Formula; Symmetry; Case; Theory; Migration energy for hops restricted to the diffusing species' own sites [eV]
CuHg2GaSe4; I-4; V_Cu migration, path: the easiest; r2SCAN+rVV10 on a learned potential's paths; 1.12